Computed values

Calculations on RuTcI4Cl2 [C2/m] with r²SCAN+rVV10 yield a net magnetisation per formula unit of 0.00 Bohr magnetons. With hybrid DFT (HSE06), we obtain for BaZnO2 [P3221] a net magnetisation per formula unit of 0.00 Bohr magnetons.